{"formula": "wurtzite CdSe", "sg": "P63mc", "xc": "r²SCAN+rVV10", "unit cell volume [Å³]": 113.6, "number of formula units Z": 2}
{"formula": "Mo3Rh4Ni", "sg": "Cmm2, No. 35", "xc": "r2SCAN", "unit cell volume (16 atoms) [Å³]": 225.4, "volume per atom [Å³]": 14.09}
{"formula": "Pt3Ga", "sg": "R-3m", "xc": "PET-OMat-S (machine-learned potential)", "volume of the conventional unit cell (hexagonal axes, Z = 3) [Å³]": 183.5}
{"formula": "Fe7Rh2Al", "sg": "P4/mmm, No. 123", "xc": "r2SCAN", "conventional cell volume (Z = 1) [Å³]": 123.6, "volume per atom [Å³]": 12.36}
{"formula": "As2Te3O11", "sg": "P-1, No. 2", "xc": "r²SCAN+D4", "unit cell volume (32 atoms) [Å³]": 469.1}
{"formula": "TiV3Sn2Ge2", "sg": "P3m1, No. 156", "xc": "PET-OMat-S (machine-learned potential)", "volume of the conventional unit cell [Å³]": 144.5, "number of formula units Z": 1}
{"formula": "rhombohedral BaBiO3", "xc": "r²SCANh", "unit cell volume (hexagonal axes, 30 atoms) [Å³]": 492.6, "volume per atom [Å³]": 16.42}
{"formula": "Mg2Cu3S4Te", "sg": "R3m", "xc": "PET-OMat-S (machine-learned potential)", "unit cell volume (hexagonal axes) [Å³]": 639.3, "number of atoms in the cell": 30, "volume per atom [Å³]": 21.31}
{"formula": "bcc Ru", "xc": "r2SCAN", "cell volume (2 atoms) [Å³]": 28.04}
{"formula": "K2TlVS4", "sg": "I-42m", "xc": "r2SCAN", "conventional cell volume (Z = 2) [Å³]": 441.8, "volume per atom [Å³]": 27.61}
{"formula": "Mn2Pd4Cu3", "sg": "C2/m, No. 12", "xc": "r2SCAN", "cell volume V [Å³]": 247.5, "number of atoms in the cell": 18}
{"formula": "Ba2LuBiO6", "sg": "C2/m, No. 12", "xc": "HSE06", "volume of the unit cell (20 atoms) [Å³]": 309.4}
{"formula": "MgSc2ZrN4", "sg": "I-42m", "xc": "HSE06", "unit cell volume [Å³]": 229.1, "number of atoms in the cell": 16}
{"formula": "LaCu2", "sg": "P6/mmm, No. 191", "xc": "PBEsol", "unit cell volume (Z = 1) [Å³]": 59.46, "volume per atom [Å³]": 19.82}
{"formula": "Li7In2", "sg": "P-3m1", "xc": "r2SCAN", "unit cell volume (Z = 1) [Å³]": 165.8}
{"formula": "AlB2-type NbB2", "xc": "PBEsol", "volume of the unit cell (3 atoms) [Å³]": 27.28}
{"formula": "AlSbO4", "sg": "P21212, No. 18", "xc": "r2SCAN", "unit cell volume [Å³]": 120.7, "number of atoms in the cell": 12}
{"formula": "SrTiO3", "sg": "R3m", "xc": "PBE", "unit-cell volume (hexagonal axes, Z = 3) [Å³]": 186.5, "volume per atom [Å³]": 12.43}
{"formula": "Eu3Rh8B6", "sg": "Fmmm, No. 69", "xc": "r2SCAN", "unit cell volume (68 atoms) [Å³]": 932.3}
{"formula": "HfTiSb", "sg": "I4/mmm", "xc": "r2SCAN", "volume of the conventional unit cell [Å³]": 241.6, "number of formula units Z": 4, "volume per atom [Å³]": 20.13}
{"formula": "Mg4Se3S", "sg": "Pm-3m", "xc": "PBE", "conventional cell volume [Å³]": 161.2, "number of formula units Z": 1}
{"formula": "TiAs2O6H2", "sg": "P-3", "xc": "r²SCAN+D3(BJ)", "cell volume (11 atoms) [Å³]": 130.2}
{"formula": "Hg3SbO4(BO3)", "sg": "Pna21, No. 33", "xc": "r2SCAN", "unit cell volume (Z = 4) [Å³]": 711.8}
{"formula": "BaAgTeF", "sg": "P4/nmm", "xc": "r²SCAN+rVV10", "unit cell volume [Å³]": 195.8, "number of formula units Z": 2}
{"formula": "Sn6Si3Ge", "sg": "R3m, No. 160", "xc": "PBE0", "unit-cell volume (hexagonal axes) [Å³]": 864.1, "number of formula units Z": 3, "volume per atom [Å³]": 28.80}
{"formula": "GaAlSb2", "sg": "R3m, No. 160", "xc": "LAK", "conventional cell volume (hexagonal axes) [Å³]": 373.3, "number of formula units Z": 3}
{"formula": "KAlTi2O6", "sg": "C2/c", "xc": "HSE06", "cell volume (40 atoms) [Å³]": 593.3}
{"formula": "Mg2Au3Ag4", "sg": "C2/m, No. 12", "xc": "PBEsol", "volume of the unit cell [Å³]": 303.6, "number of formula units Z": 2}
{"formula": "Ba3ZrTi2O9", "sg": "P4mm, No. 99", "xc": "rigid-ion Morse (force field)", "remark": "doubtful", "volume of the conventional unit cell (15 atoms) [Å³]": 203.0, "volume per atom [Å³]": 13.54}
{"formula": "Y3MgSn2", "sg": "Pmmn", "xc": "r2SCAN", "cell volume V [Å³]": 664.8, "number of atoms in the cell": 24}
{"formula": "WNb5", "sg": "C2/m, No. 12", "xc": "r2SCAN", "unit cell volume [Å³]": 211.0, "number of atoms in the cell": 12}
{"formula": "MoO3", "sg": "P63", "xc": "HSE06", "volume of the conventional unit cell [Å³]": 98.32, "number of atoms in the cell": 8}